Computed values

triclinic KLuP2S6 (P-1) by r2SCAN meta-GGA -> unit-cell volume 450.8 Å³, number of formula units Z 2, volume per atom 22.54 Å³
LiGaO2 (Pna21) by DFT (PBEsol) -> volume of the conventional unit cell 172.6 Å³, number of atoms in the cell 16
orthorhombic KAg2As (Pmmn) by r2SCAN meta-GGA -> unit-cell volume (Z = 2) 204.8 Å³, volume per atom 25.60 Å³
orthorhombic InGaTeS (Ima2) by MS1 -> unit cell volume 439.7 Å³, number of formula units Z 4
CsNaIrCl6 (P312) by r2SCAN+rVV10 -> cell volume V 289.9 Å³, number of atoms in the cell 9
tetragonal Rh3Ni4 (I4/mmm) by r2SCAN meta-GGA (remark: doubtful) -> unit cell volume (Z = 2) 170.3 Å³
orthorhombic HfAs2O5 (Pbcn) by r2SCAN meta-GGA -> volume of the conventional unit cell 455.7 Å³, number of formula units Z 4, volume per atom 14.24 Å³
monoclinic Nb2ReS6 (Cm) by HSE06+D3(BJ) -> unit-cell volume 308.4 Å³, number of formula units Z 2
cubic BaSrZr2O6 (Fm-3m) by DFT (PBE) -> unit cell volume 595.2 Å³, number of atoms in the cell 40
hexagonal Sr3PtIn3Sn2 (P-62m) by r2SCAN-L -> unit cell volume 252.9 Å³, number of atoms in the cell 9
tetragonal Ba2PdF6 (I4/mmm) by DFT (PBEsol) -> unit cell volume 281.7 Å³, number of formula units Z 2
tetragonal CuAuSn (I4/mmm) by DFT (PBEsol) -> cell volume V 212.9 Å³, number of formula units Z 4
B20 RhSn by DFT (PBEsol) -> conventional cell volume (Z = 4) 135.0 Å³
monoclinic CdZn3O4 (Cm) by DFT (PBEsol) -> unit cell volume (16 atoms) 205.9 Å³
B2 SrCd by PBEsol+D3(BJ) -> volume of the conventional unit cell 59.12 Å³, number of atoms in the cell 2, volume per atom 29.56 Å³
monoclinic CaCdF4 (C2/m) by SevenNet-l3i5 (machine-learned potential) -> unit cell volume 334.0 Å³, number of formula units Z 4, volume per atom 13.92 Å³
monoclinic Mg2Ge2Se2STe3 (Cm) by DFT (PBEsol) -> unit cell volume 506.1 Å³, number of formula units Z 2
ZrCuAl (P-6m2) by rev-vdW-DF2 -> conventional cell volume (6 atoms) 100.8 Å³, volume per atom 16.79 Å³
NbAl5 (P6322) by r2SCAN meta-GGA -> cell volume (12 atoms) 192.3 Å³
tetragonal Ba4CaLaFe6O16 (P4/mmm) by r2SCAN+U -> unit cell volume (Z = 1) 366.2 Å³
rhombohedral BaLa9Ge2S8 (R-3m) by r2SCAN meta-GGA -> unit cell volume (hexagonal axes) 6554 Å³, number of atoms in the cell 240
tetragonal Cd4Bi2O (I4/mmm) by DFT (PBEsol) -> cell volume V 325.4 Å³, number of atoms in the cell 14
orthorhombic SbSeI (antimony selenoiodide) (Pnma) by DFT (PBEsol) -> cell volume V 370.4 Å³, number of atoms in the cell 12
orthorhombic Cr3SnO8 (Pmmm) by DFT (PBE) -> volume of the conventional unit cell 125.4 Å³, number of formula units Z 1